Fe2WGa [Fm-3m] by DFT-r2SCAN -> permittivity at 633 nm (ε1) 6.7, permittivity at 633 nm (ε2) 24
orthorhombic Ti2Rh5P [Pbam, #55] by DFT-r2SCAN -> permittivity at 633 nm (ε1) 17, permittivity at 633 nm (ε2) 28
orthorhombic SrLaSi3 [Cmcm, #63] by DFT-r2SCAN -> permittivity at 633 nm (ε1) 0.04, permittivity at 633 nm (ε2) 10
tetragonal TaW [P4/nmm, #129] by DFT-r2SCAN -> permittivity at 633 nm (ε2) 22